- ZrTaNbMoS₈ (No. 25): r²SCAN density of states within about 0.4 eV of the Fermi level 0.364 states/eV per atom, spin polarisation near the Fermi level 20.81 %, largest spin moment on one atom 0.438 μB
- Heusler MnCo2Si (Fm-3m): HSE density of states within about 0.4 eV of the Fermi level 0.246 states/eV per atom, largest spin moment on one atom 3.435 μB; vs measured: ordered moment 3.57 μB (Heusler, for Mn)
- Si2CGe (Pmm2), Sn substituting for Si (site 6 of 6), 1 in 24: GGA-PBEsol density of states within about 0.4 eV of the Fermi level 0.183 states/eV per atom
- Ta₂NbWSi₈ (No. 10): GGA-PBEsol density of states within about 0.4 eV of the Fermi level 0.243 states/eV per atom
- TaNbCo6Al4 (I4/mmm), -1.5% biaxial strain in the (001) plane: HSEsol density of states within about 0.4 eV of the Fermi level 0.310 states/eV per atom, energy relative to the unstrained cell 7.635 meV/atom, mean in-plane stress, positive in tension -7.085 GPa
- BaCu4P2 (C2/m): GGA-PBEsol density of states within about 0.4 eV of the Fermi level 0.361 states/eV per atom
- Hf₃Sn (No. 223): HSE density of states within about 0.4 eV of the Fermi level 0.920 states/eV per atom
- InSb (No. 129): BEEF-vdW density of states within about 0.4 eV of the Fermi level 0.353 states/eV per atom
- TaTiC (R3m): WC density of states within about 0.4 eV of the Fermi level 0.674 states/eV per atom
- TaPd5 (C2/m): GGA-PBEsol density of states within about 0.4 eV of the Fermi level 0.558 states/eV per atom
- ScSe₂ (No. 12): GGA-PBEsol density of states within about 0.4 eV of the Fermi level 0.334 states/eV per atom, highest zone-centre vibration of the computed cell 270.2 cm⁻¹
- Zr2Ni2Au (P4/mbm), Ti substituting for Zr, 1 in 12: GGA-PBEsol density of states within about 0.4 eV of the Fermi level 0.710 states/eV per atom
- SmCoIn5 (P4/mmm), neutral Co vacancy, 28-atom cell: GGA-PBEsol (remark: not the ground state) density of states within about 0.4 eV of the Fermi level 1.527 states/eV per atom, spin polarisation near the Fermi level 71.52 %, net spin moment of the cell 23.33 μB, largest spin moment on one atom 5.609 μB
- Zr₂Pd₄HgAu (No. 65): r²SCAN density of states within about 0.4 eV of the Fermi level 0.423 states/eV per atom, highest zone-centre vibration of the computed cell 207.9 cm⁻¹, energy of mixing from ZrPd2Au and ZrPd2Hg in the I4/mmm structure -0.192 meV/atom
- HfWO₄ (No. 109), on the lattice of IrWO4: TPSS density of states within about 0.4 eV of the Fermi level 0.370 states/eV per atom
- IrNiSe₄ (No. 12), neutral vacancy on the Ir sublattice, 36-atom cell: rVV10 density of states within about 0.4 eV of the Fermi level 0.522 states/eV per atom
- D03 Fe₃Si, Bi on the Fe site (next to 8 Fe), 1 in 24: r²SCAN density of states within about 0.4 eV of the Fermi level 0.758 states/eV per atom, spin polarisation near the Fermi level -46.62 %, net spin moment of the cell 51.27 μB, largest spin moment on one atom 2.758 μB
- BaAuZn (No. 63): HSE density of states within about 0.4 eV of the Fermi level 0.528 states/eV per atom
- In₅GaTe₄ (No. 12): r²SCAN density of states within about 0.4 eV of the Fermi level 0.305 states/eV per atom, highest zone-centre vibration of the computed cell 121.1 cm⁻¹, energy of mixing from In3Te2 and Ga3Te2 in the R-3m structure 4.661 meV/atom
- Hf2Zr2NbS10 (P3m1), neutral Hf vacancy (site 1 of 2), 45-atom cell: r²SCAN (remark: doubtful: the cells may differ in a second way, such as a distortion that only some of them made, so their differences needn't come from the stated change) density of states within about 0.4 eV of the Fermi level 0.153 states/eV per atom
- Al₇RhNi₆Ag₂ (No. 121): r²SCAN density of states within about 0.4 eV of the Fermi level 0.449 states/eV per atom
- In₃Ga₃AsSb₅ (No. 25): TPSS density of states within about 0.4 eV of the Fermi level 0.400 states/eV per atom
- Ti₃Pt₂PdZn₂Al (No. 38), Mn on the Ti site (site 1 of 2), 16.7% Mn: r²SCAN (remark: doubtful: the cells may be in different spin or electronic states, so their differences needn't come from the stated change) density of states within about 0.4 eV of the Fermi level 0.540 states/eV per atom
- SrCaPtLi (Cm): HSE density of states within about 0.4 eV of the Fermi level 0.476 states/eV per atom, energy of mixing from Sr2PtLi and Ca2PtLi in the R3m structure 0.916 meV/atom